Computed values

| compound | space group | method | remark | result |
|---|---|---|---|---|
| LaTaO4 | C2/c | MACE-MPA-0+D3(BJ) (machine-learned potential) | - | unit cell volume 330.6 Å³; number of formula units Z 4 |
| cubic MgCu2In | Fm-3m | DFT-r2SCAN | - | unit cell volume (16 atoms) 249.6 Å³; volume per atom 15.60 Å³ |
| RuPdAl2 | P4/mmm | DFT-r2SCAN | - | unit cell volume (4 atoms) 54.16 Å³ |
| triclinic Sr5CoP4 | P-1 | DFT-r2SCAN | - | unit cell volume (Z = 8) 2390 Å³; volume per atom 29.87 Å³ |
| tetragonal HgCd2 | I4/mmm | DFT-r2SCAN | - | unit cell volume 136.9 Å³; number of atoms in the cell 6 |
| paradamite (Zn2(AsO4)(OH)) | - | DFT-PBE | - | unit cell volume (Z = 2) 219.6 Å³ |
| WCu | R-3m | MACE-MPA-0 (machine-learned potential) | - | unit cell volume (hexagonal axes, Z = 3) 85.89 Å³ |
| cubic PtCoSi | F-43m | DFT-PBEsol | - | unit cell volume (12 atoms) 161.9 Å³ |
| β-Sn | I41/amd | PET-OMAD-S (machine-learned potential) | - | unit cell volume (4 atoms) 107.1 Å³; volume per atom 26.78 Å³ |
| rhombohedral perovskite potassium niobium oxide | - | DFT-PBEsol | - | unit cell volume (hexagonal axes) 192.8 Å³; number of formula units Z 3; volume per atom 12.85 Å³ |
| orthorhombic ScSBr | Pmmn | r2SCAN+D4 | - | unit cell volume (Z = 2) 154.4 Å³ |
| orthorhombic ErAsSe | Pnma | DFT-r2SCAN | - | unit cell volume (12 atoms) 260.5 Å³ |
| orthorhombic RbScF4 | Pmmn | r2SCAN+rVV10 | - | unit cell volume (Z = 4) 386.9 Å³ |
| Na2CdGe | P63/mmc | DFT-r2SCAN | - | unit cell volume (Z = 2) 189.5 Å³ |
| tetragonal LuPb2SbO6 | P4/mmm | CHGNet 0.3.0 (machine-learned potential) | - | unit cell volume 146.3 Å³; number of atoms in the cell 10; volume per atom 14.63 Å³ |
| rhombohedral VRuTe3 | R-3 | HISS | doubtful | unit cell volume (hexagonal axes, 30 atoms) 721.0 Å³; volume per atom 24.03 Å³ |